First-principles data

crystal	space group	functional	remark	result
ilmenite-type MgGeO3	R-3	DFT-PBEsol	-	unit cell volume (hexagonal axes) 293.3 Å³; number of atoms in the cell 30
MnNiSrGe$_2$	I-4m2, no. 119	MACE-MPA-0 (machine-learned potential)	-	unit-cell volume (Z = 2) 187.0 Å³; volume per atom 18.70 Å³
ZnNiCoSi	F-43m, no. 216	HSE12s	doubtful	unit cell volume (Z = 4) 187.0 Å³
Rh$_2$Mn$_2$S$_5$	Pca2$_1$, no. 29	r2SCAN+rVV10	-	conventional cell volume 1269 Å³; number of atoms in the cell 72; volume per atom 17.63 Å³
CoCuAl4	P4/mmm	DFT-PBEsol	-	volume of the unit cell (6 atoms) 90.87 Å³
Ca2La2Ir	P4/mmm	DFT-PBEsol	-	unit-cell volume (5 atoms) 177.6 Å³
rhombohedral AlF$_3$	-	DFT-r2SCAN	-	conventional cell volume (hexagonal axes, 24 atoms) 258.0 Å³; volume per atom 10.75 Å³
Au$_2$Ni$_6$La$_4$SiGe$_7$	I-42m, no. 121	DFT-PBEsol	-	unit-cell volume 693.9 Å³; number of formula units Z 2; volume per atom 17.35 Å³
TeS$_7$	P2$_1$, no. 4	r2SCAN+rVV10	-	volume of the conventional unit cell 447.4 Å³; number of atoms in the cell 16
YSc3O6	Ia-3	DFT-r2SCAN	-	cell volume (Z = 8) 1010 Å³; volume per atom 12.62 Å³
Sc$_3$SrAs$_3$	P4/nmm, no. 129	DFT-r2SCAN	-	cell volume 329.3 Å³; number of atoms in the cell 14; volume per atom 23.52 Å³
MoNb$_3$	C2/m, no. 12	DFT-r2SCAN	-	unit-cell volume (Z = 2) 138.8 Å³; volume per atom 17.35 Å³